Simulation summary

| formula | space group | theory | remark | result |
|---|---|---|---|---|
| Cu2ZnGeO4 | C2/m | DFT (r2SCAN) | no self-trapped carrier was found | self-trapping energy of the electron polaron 0.00 eV |
| Li4V2O7 | P212121 | DFT (r2SCAN) | - | self-trapping energy of the electron polaron 1.01 eV; energy of the self-trapped electron level below the conduction band edge 2.18 eV; EST (electron localised on a metal or metalloid) 1.01 eV |
| Cs1 F6 Na1 O1 Te1 | #36 | DFT (r2SCAN) | - | self-trapping energy of the electron polaron 1.60 eV; energy of the self-trapped electron level below the conduction band edge 3.67 eV; EST (electron localised on a metal or metalloid) 1.60 eV |
| brownmillerite Sr2In2O5 | - | DFT (r2SCAN) | no self-trapped carrier was found | self-trapping energy of the electron polaron 0.00 eV |